Calculated properties

| formula | symmetry | case | method | remark | result |
|---|---|---|---|---|---|
| ZnFeCrO4 | Imma | - | r²SCAN+U and HSE06 | - | total (electronic + ionic) dielectric constant 12.1 |
| I4/m Hf5Te4(110) on P-6m2 InSe(0001) | - | - | r²SCAN+rVV10 | - | d_min (film–substrate) 2.84 Å; interface dipole Δ -0.741 eV |
| plumbous oxide | Aem2 | - | r²SCAN+rVV10 | - | mean Pb Bader volume 24.0 Å^3; mean O Bader volume 13.4 Å^3 |
| Y4SiSe2S | P2/m | - | r2SCAN | - | elastic constant C11 145 GPa; elastic constant C12 40.2 GPa; elastic constant C13 54.2 GPa; elastic constant C22 146 GPa; elastic constant C23 55.0 GPa; elastic constant C33 130 GPa |
| Cs2Ba3(P2O7)2 | P212121 | on the r2SCAN structure | mTASK | - | calculated electronic band gap 8.62 eV |
| Al1 Cr3 Li4 O8 | P2/m | - | r²SCAN+U | - | average partial charge on lithium by Bader partitioning 0.90 e; average partial charge on aluminum by Bader partitioning 2.58 e; average partial charge on chromium by Bader partitioning 1.81 e; average partial charge on oxygen by Bader partitioning -1.45 e |
| Hf2CoB2 | Cmmm | - | r2SCAN | - | λ_dip (reflectance) 700 nm; reflectance at the dip minimum 41 % |
| Mo4C3Si | Pmm2 | - | r2SCAN | - | density of states within about 0.2 eV of the Fermi energy 0.337 states/eV per atom |
| hexagonal NbN(10-11) deposited on rhombohedral Sr2NI(10-14) | - | - | r²SCAN+rVV10 | this method failed a lab check: work of separation | work of separation 1.87 J m-2 |
| C2 Mo1 Ti2 | C2/m | - | r2SCAN | - | rigidity modulus 98.8 GPa; elastic modulus 254 GPa; Poisson's coefficient ν 0.28; density ρ 6.06 g/cm^3; bulk modulus 180 GPa; universal anisotropy index A^U 1.1 |
| Se6 Ta1 Tl5 | C2/m | - | r²SCAN+rVV10 | - | number of 6s electrons per thallium atom in filled states 1.7; Tl 6s-band center vs. EF (occupied states) -4.89 eV; number of 6p electrons per thallium atom in filled states 1.1; number of 5d electrons per tantalum atom in filled states 3.6; number of 4p electrons per selenium atom in filled states 4.4; Se 4p-band center vs. EF (occupied states) -2.58 eV |
| Al1 Pd2 | Pnma | - | LAK | - | density of states within about 0.4 eV of the Fermi energy 0.362 states/eV per atom |
| tetragonal ZnF2(100)/t-HfO2(001) junction | - | - | r²SCAN+rVV10 with HSE06 band edges | - | valence band step from HfO2 to ZnF2 -1.43 eV; conduction band step from HfO2 to ZnF2 -1.58 eV |
| B-ended TaB2(0001) with a Pt(001) overlayer | - | - | r²SCAN+rVV10 | - | interfacial separation 1.86 Å |
| K2NaGaP2 | Ibam | electrons | HSE06+SOC | - | maximum PF/τ at 300 K with a Seebeck coefficient of at least 100 μV/K in magnitude 13 ×10¹⁰ W/(m K² s) |
| face-centered cubic Pt(100) on a tetragonal ZnGa2Te4(100) substrate | - | - | r²SCAN+rVV10 with HSE06 band edges | this method failed a lab check: a barrier's change between two metals on one substrate | Schottky barrier to the conduction band 1.32 eV; Schottky barrier to the valence band 0.22 eV |
| La3Au2N | Cmcm | - | r2SCAN | - | formation enthalpy -1.09 eV atom⁻¹ |
| Ca2Ga3Al | Cm | - | PBEsol | - | calculated electronic band gap 0.00 eV |
| C1 S2 Sc4 Se1 | P2/m | - | r2SCAN | - | 3d-projected local density of states at the Fermi level per eV per scandium atom 0.56; 2p-projected local density of states at the Fermi level per eV per carbon atom 0.057; 4p-projected local density of states at the Fermi level per eV per selenium atom 0.059; 3p-projected local density of states at the Fermi level per eV per sulfur atom 0.056 |
| Sc2Au3In | P-3m1 | - | r2SCAN | - | bulk resistivity times mean free path along the axis where the product is largest 22.4 ×10⁻¹⁶ Ω m² |
| Al5 Ni1 Pt4 | Cmmm | - | PBEsol | - | density of states within about 0.4 eV of the Fermi energy 0.377 states/eV per atom |
| Ga1 Hg2 Na1 S4 | I-42m | (001) biaxial strain, ε∥ = +2.25%, ε⊥ = 0 | HSE06 | - | electron band mass 0.15 m0 |
| Ga1 La2 Y2 Zn3 | R3m | - | r²SCAN-L | - | calculated electronic band gap 0.00 eV |
| ScO2 | C2/m | - | r2SCAN | - | electronic contribution to the dielectric constant 4.47; lowest optical phonon frequency at Γ 198 cm⁻¹; top of the phonon spectrum at Γ with the LO–TO correction applied 963 cm⁻¹; mean polar phonon frequency 373 cm⁻¹ |
| Au1 Cu1 Ta2 | P4mm | - | r2SCAN | - | density of states at the Fermi energy 0.66 per eV per atom |
| BaFe2CmO5 | P4/mmm | - | r²SCAN+U | - | number of 5p electrons per barium atom in filled states 5.9; centre of gravity of the occupied Ba 5p states with respect to the top of the valence band -12.81 eV; number of 3d electrons per iron atom in filled states 5.9; centre of gravity of the occupied Fe 3d states with respect to the top of the valence band -6.16 eV; per-atom curium 6d orbital population (occupied states) 1.3; occupied Cm 6d band center relative to the VBM -4.71 eV |
| Mg1 Mn4 O8 | Pc | - | r²SCAN+U | - | electron DOS effective mass 0.72 m0; CB effective density of states at 300 K 1.5e+19 per cm³; CB1–CB2 separation within the CBM spin channel 0.10 eV; energy of the opposite-spin conduction band minimum above the CBM 0.13 eV; mh 2.1 m0; hole DOS effective mass 1.4 m0 |
| Ca10 O26 P6 | P-3 | neutral missing phosphorus atom (v_P), at the P-rich extreme | r2SCAN | - | energy of formation 13.06 eV |
| monoclinic hafnium(IV) oxide | - | tungsten-carbon pair (W_Hf–C_O) | HSE06 | the host may rearrange around C_O–W_Hf(+8); C_O–W_Hf(+8) may not be converged; C_O–W_Hf can rearrange into a lower defect | net spin moment at charge +8 0 μ_B |
| antiferroelectric PbZrO3(001) deposited on tetragonal CdGeAs2(100) | - | - | r²SCAN+rVV10 | - | work of separation 1.08 J m-2; d_min (film–substrate) 1.80 Å; interface dipole Δ -0.709 eV |
| Co1 Ir1 Mn1 W1 | Pmmm | - | r2SCAN | - | number of 5d electrons per tungsten atom in filled states 5.0; W 5d-band center vs. EF (occupied states) -3.39 eV; number of 3d electrons per manganese atom in filled states 5.7; Mn 3d-band center vs. EF (occupied states) -2.69 eV; number of 3d electrons per cobalt atom in filled states 7.8; Co 3d-band center vs. EF (occupied states) -2.50 eV |
| Ba2 Be1 N2 | I4/mmm | - | r2SCAN | - | number of 5p electrons per barium atom in filled states 5.9; centre of gravity of the occupied Ba 5p states with respect to the top of the valence band -12.59 eV; number of 2p electrons per nitrogen atom in filled states 4.6; centre of gravity of the occupied N 2p states with respect to the top of the valence band -1.59 eV |